ZrFeSiH in P4/mmm
functional: r2SCAN
net moment: 0.00 μB/formula unit